Computed values

1. WTl3I2Br6 [No. 2]: r²SCAN+U+rVV10 hull distance 115 meV/atom, D_calc 5.98 g/cm3
2. SnY2F8 [No. 12]: r2SCAN hull distance 66 meV/atom, energy of cohesion 5.54 eV per atom, D_calc 5.10 g/cm3, SOC-corrected formation energy -3.849 eV per atom
3. Mn3Fe3P4O16 [No. 4]: r²SCAN+U hull distance 11 meV/atom, D_calc 3.83 g/cm3
4. VCu2LiSe4 [No. 111]: r2SCAN hull distance 3 meV/atom, energy of cohesion 3.78 eV per atom, D_calc 4.36 g/cm3
5. V2SrO5 [No. 59]: r²SCAN+U hull distance 0.0 meV/atom, D_calc 4.19 g/cm3
6. Pm2NdCs3S6 [No. 12]: r²SCAN+rVV10 (remark: 4f levels left out) hull distance 3 meV/atom, D_calc 4.65 g/cm3
7. CeAsP4 [No. 11]: r2SCAN hull distance 6 meV/atom, energy of cohesion 4.03 eV per atom, D_calc 4.17 g/cm3
8. HfRu2Si [No. 225]: r2SCAN hull distance 0.0 meV/atom, energy of cohesion 6.75 eV per atom, D_calc 11.69 g/cm3, SOC-corrected formation energy -0.847 eV per atom